Computed values

| formula | theory | remark | thermopower at 300 K [μV/K] |
|---|---|---|---|
| amorphous Mo67Si33 | r2SCAN meta-GGA | a learned potential made the glass; some cells are partly ordered; not converged | -2.1 |
| non-crystalline zirconium-copper-aluminum-nickel (47 at.% Zr, 31 at.% Cu, 13 at.% Al and 9 at.% Ni) | r2SCAN meta-GGA | a learned potential made the glass; not converged | 1.6 |
| amorphous W58Al21Zr21 | r2SCAN meta-GGA | a learned potential made the glass; not converged | 2.1 |